1. CsO2 (space group Immm): r2SCAN+U max. atomic moment 0.32 μ_B, saturation magnetization 0.17 T, energy by which FM order is favored over the best competing order 2.6 meV per magnetic atom
2. CoO(OH)<sub>2</sub> (space group P2<sub>1</sub>2<sub>1</sub>2<sub>1</sub>): r2SCAN+U+rVV10 mean atomic volume 7.0 A^3/atom
3. Cs3CoSe3 (space group P-1): r2SCAN+rVV10 D<sub>calc</sub> 4.60 g/cm3, energy relative to competing phases 28 meV atom⁻¹, cohesive energy per atom 3.24 eV/atom
4. spinel MnFe2O4 (space group Fd-3m), start: r²SCAN: G0W0@r2SCAN CBM exchange splitting ΔE<sub>ex</sub> (G₀W₀/r²SCAN) 2.12 eV, spin splitting ΔE<sub>VBM</sub> (G₀W₀/r²SCAN) 0.58 eV
5. Hf-Re-Co compound Hf<sub>4</sub>Re<sub>3</sub>Co (space group Im-3m): DFT (r2SCAN) mean atomic volume 17.0 A^3/atom
6. rock-salt CaS (space group Fm-3m), at 4 GPa: DFT (PBEsol) Hill shear modulus 47.48 GPa, E<sub>VRH</sub> 118.4 GPa, elastic tensor component C<sub>11</sub> 179.7 GPa, elastic tensor component C<sub>12</sub> 26.99 GPa, elastic tensor component C<sub>44</sub> 34.21 GPa
7. Mn(PF6)F (space group Imma): r2SCAN+U D<sub>calc</sub> 2.90 g/cm3, energy relative to competing phases 14 meV atom⁻¹
8. barium gold antimonide (BaAuSb) (space group P6<sub>3</sub>/mmc): DFT (r2SCAN) D<sub>calc</sub> 8.07 g/cm3, energy relative to competing phases -127 meV atom⁻¹, cohesive energy per atom 3.75 eV/atom, electronic DOS g(E<sub>F</sub>) 0.03 per eV per atom
9. AlI3 (space group R-3): HSE06+D3 formation enthalpy -0.72 eV/atom; vs experiment: AlI3 (P21/c): formation enthalpy = -302.9 kJ/mol, or -0.7848 eV/atom (polycrystal, 298.15 K, solution calorimetry)
10. Fe-Pd-Pt compound FePdPt (space group P4/mmm): DFT (r2SCAN) formation enthalpy -0.26 eV/atom
11. lithium palladium silicide (Li<sub>2</sub>PdSi<sub>3</sub>) (space group P6<sub>3</sub>/mmc): DFT (r2SCAN) theoretical band-gap energy 0.00 eV
12. HfSTe (space group P3m1), sheet, 4 layers: PBE+D3(BJ) cleavage energy 0.46 J/m^2
13. Li-Ag-Al compound Li<sub>2</sub>AgAl (space group F-43m): DFT (LDA) DOS within ~0.2 eV of E<sub>F</sub> 0.314 states/eV per atom, mean Fermi velocity ⟨v<sub>F</sub>⟩ 10.10 10⁵ m/s
14. BaVN2I (space group C2221): r2SCAN+rVV10 energy relative to competing phases 100 meV atom⁻¹
15. lead tin fluoride (PbSn<sub>2</sub>F<sub>6</sub>) (space group P-1): DFT (r2SCAN) D<sub>calc</sub> 5.43 g/cm3, energy relative to competing phases 27 meV atom⁻¹, cohesive energy per atom 4.06 eV/atom
16. beryllium fluoride (BeF<sub>2</sub>) (space group Fm-3m): DFT (LDA) ΔE relative to P3121 760.7 meV atom⁻¹
17. GeAsF<sub>7</sub> (space group R3m): rev-vdW-DF2 mean atomic volume 18.4 A^3/atom
18. Pd-Ti compound PdTi (space group P4/mmm), on the lattice of PdCd: DFT (PBEsol) DOS within ~0.2 eV of E<sub>F</sub> 1.540 states/eV per atom, mean Fermi velocity ⟨v<sub>F</sub>⟩ 3.235 10⁵ m/s, elastic tensor component C<sub>11</sub> 80.44 GPa, elastic tensor component C<sub>12</sub> 90.01 GPa, elastic tensor component C<sub>13</sub> 118.4 GPa, elastic tensor component C<sub>33</sub> 142.8 GPa
19. wurtzite boron phosphide: WC electron effective mass m* 0.34 m0; vs experiment: BP (zincblende, F-43m): electron mass = 0.67 m_e (300 K)
20. Tl<sub>2</sub>ZrTeO<sub>6</sub> (space group Fm-3m): DFT (r2SCAN) mean atomic volume 13.6 A^3/atom
21. Ba-Pd-Sn compound Ba<sub>2</sub>Pd<sub>2</sub>Sn (space group C2/c): DFT (r2SCAN) D<sub>calc</sub> 7.18 g/cm3, energy relative to competing phases 44 meV atom⁻¹, cohesive energy per atom 3.83 eV/atom, electronic DOS g(E<sub>F</sub>) 0.65 per eV per atom
22. Sn6As2P3S (space group Cmmm): DFT (r2SCAN) mean atomic volume 22.6 A^3/atom
23. potassium rhodium arsenide (KRh<sub>2</sub>As<sub>2</sub>) (space group I4/mmm): DFT (r2SCAN) mean atomic volume 21.4 A^3/atom
24. SrSbSeF (space group C2/m): r2SCAN+rVV10 theoretical band-gap energy 0.00 eV
25. potassium palladium aluminum oxide (KPd<sub>2</sub>AlO<sub>6</sub>) (space group P-31m): r2SCAN+rVV10 formation enthalpy -1.49 eV/atom
26. chromium ruthenium germanide (Cr<sub>2</sub>RuGe) (space group F-43m): DFT (r2SCAN) mean atomic volume 13.5 A^3/atom
27. InBN2 (space group P-4m2), -3% biaxial strain in the (001) plane: DFT (PBEsol) lowest zone-centre optic mode frequency (negative when imaginary) 238.4 1/cm
28. vanadium dioxyfluoride (VO<sub>2</sub>F) (space group Cc): r2SCAN, of the electrons alone, at long wavelengths optical refractive index 2.185, birefringence 0.481
29. Tl2CdO4 (space group Fd-3m): DFT (r2SCAN) D<sub>calc</sub> 9.11 g/cm3, energy relative to competing phases 8 meV atom⁻¹, cohesive energy per atom 3.28 eV/atom, electronic DOS g(E<sub>F</sub>) 0.01 per eV per atom
30. RuWN (space group P4/nmm): DFT (r2SCAN) mean atomic volume 11.6 A^3/atom
31. seifertite (SiO2) (space group Pbcn): HSE06@PBE theoretical band-gap energy 7.89 eV; vs experiment: SiO2 (quartz, P3121): band gap = 9.0 eV (approximate)
32. Sr3GaN3 (space group P63/m): r2SCAN+rVV10 magnetization M 0.00 μB/atom